Calculated properties

Q: What does r2SCAN meta-GGA give for AlMn2V3 in P4mm?
A: The partial DOS of V 3d states at EF per eV and V atom is 0.81, the partial DOS of Mn 3d states at EF per eV and Mn atom is 0.44 and the partial DOS of Al 3p states at EF per eV and Al atom is 0.15.

Q: What does r2SCAN meta-GGA give for La5Ru2Ga in I4/mcm?
A: The partial DOS of La 5d states at EF per eV and La atom is 1.05, the partial DOS of La 4f states at EF per eV and La atom is 0.12, the partial DOS of Ru 4d states at EF per eV and Ru atom is 0.36, the partial DOS of Ga 4s states at EF per eV and Ga atom is 0.023 and the partial DOS of Ga 4p states at EF per eV and Ga atom is 0.72.

Q: What does r2SCAN meta-GGA give for AgF5Pd in Immm?
A: The partial DOS of Ag 4d states at EF per eV and Ag atom is 0.74, the partial DOS of Pd 4d states at EF per eV and Pd atom is 0.43 and the partial DOS of F 2p states at EF per eV and F atom is 0.096.

Task: estimate the r2SCAN meta-GGA result for A15 PtTi3.
Answer: partial DOS of Ti 3d states at EF per eV and Ti atom 0.76 and partial DOS of Pt 5d states at EF per eV and Pt atom 0.16

Q: What does r2SCAN meta-GGA give for Cu4Y5Zn in P4/mmm?
A: The partial DOS of Y 4d states at EF per eV and Y atom is 0.75, the partial DOS of Cu 3d states at EF per eV and Cu atom is 0.089 and the partial DOS of Zn 3d states at EF per eV and Zn atom is 0.015.

Q: What does r2SCAN meta-GGA give for AsLa2P3Rh4 in P-4m2?
A: The partial DOS of La 5d states at EF per eV and La atom is 0.54, the partial DOS of La 4f states at EF per eV and La atom is 0.098, the partial DOS of Rh 4d states at EF per eV and Rh atom is 0.58, the partial DOS of As 4s states at EF per eV and As atom is 0.058, the partial DOS of As 4p states at EF per eV and As atom is 0.20 and the partial DOS of P 3p states at EF per eV and P atom is 0.37.

Q: What does r2SCAN meta-GGA give for In3RhSc6 in P21/m?
A: The partial DOS of Sc 3d states at EF per eV and Sc atom is 0.72, the partial DOS of Rh 4d states at EF per eV and Rh atom is 0.40, the partial DOS of In 5s states at EF per eV and In atom is 0.033 and the partial DOS of In 5p states at EF per eV and In atom is 0.24.

Task: estimate the r2SCAN meta-GGA result for CaK2O4Rh in P2/m.
Answer: partial DOS of Ca 3d states at EF per eV and Ca atom 0.041, partial DOS of Rh 4d states at EF per eV and Rh atom 1.38 and partial DOS of O 2p states at EF per eV and O atom 0.30

Task: estimate the r2SCAN meta-GGA result for La4NiGa in P21/m.
Answer: partial DOS of La 5d states at EF per eV and La atom 0.69, partial DOS of La 4f states at EF per eV and La atom 0.078, partial DOS of Ni 3d states at EF per eV and Ni atom 0.20, partial DOS of Ga 4s states at EF per eV and Ga atom 0.021 and partial DOS of Ga 4p states at EF per eV and Ga atom 0.50

Task: estimate the r2SCAN meta-GGA result for Pd6VZr in P4/mmm.
Answer: partial DOS of Zr 4d states at EF per eV and Zr atom 0.23, partial DOS of V 3d states at EF per eV and V atom 0.91 and partial DOS of Pd 4d states at EF per eV and Pd atom 0.084

Q: What does r2SCAN meta-GGA give for Sr3In4Ge4 in Immm?
A: The partial DOS of Sr 4d states at EF per eV and Sr atom is 0.20, the partial DOS of In 5s states at EF per eV and In atom is 0.13, the partial DOS of In 5p states at EF per eV and In atom is 0.22, the partial DOS of Ge 4s states at EF per eV and Ge atom is 0.082 and the partial DOS of Ge 4p states at EF per eV and Ge atom is 0.20.

Q: What does r2SCAN meta-GGA give for Ge3Pt5Sr2 in Ibam?
A: The partial DOS of Sr 4d states at EF per eV and Sr atom is 0.30, the partial DOS of Pt 5d states at EF per eV and Pt atom is 0.28, the partial DOS of Ge 4s states at EF per eV and Ge atom is 0.071 and the partial DOS of Ge 4p states at EF per eV and Ge atom is 0.40.

Task: estimate the r2SCAN+rVV10 result for La8Sb5Sn in I-4.
Answer: partial DOS of La 5d states at EF per eV and La atom 1.51, partial DOS of La 4f states at EF per eV and La atom 0.14, partial DOS of Sn 5s states at EF per eV and Sn atom 0.010, partial DOS of Sn 5p states at EF per eV and Sn atom 0.26, partial DOS of Sb 5s states at EF per eV and Sb atom 0.009 and partial DOS of Sb 5p states at EF per eV and Sb atom 0.15

Task: estimate the r2SCAN meta-GGA result for HfNi4Sc in F-43m.
Answer: partial DOS of Sc 3d states at EF per eV and Sc atom 0.49, partial DOS of Hf 5d states at EF per eV and Hf atom 0.60 and partial DOS of Ni 3d states at EF per eV and Ni atom 0.50

Q: What does r2SCAN meta-GGA give for Al4Au3Ca2Ga in P-4m2?
A: The partial DOS of Ca 3d states at EF per eV and Ca atom is 0.43, the partial DOS of Au 5d states at EF per eV and Au atom is 0.094, the partial DOS of Ga 4s states at EF per eV and Ga atom is 0.053, the partial DOS of Ga 4p states at EF per eV and Ga atom is 0.29 and the partial DOS of Al 3p states at EF per eV and Al atom is 0.47.

Q: What does r2SCAN meta-GGA give for Gd3RhAu2In3 in P-62m?
A: The partial DOS of Gd 5d states at EF per eV and Gd atom is 0.68, the partial DOS of Gd 4f states at EF per eV and Gd atom is 0.040, the partial DOS of Rh 4d states at EF per eV and Rh atom is 0.49, the partial DOS of Au 5d states at EF per eV and Au atom is 0.057, the partial DOS of In 5s states at EF per eV and In atom is 0.026 and the partial DOS of In 5p states at EF per eV and In atom is 0.52.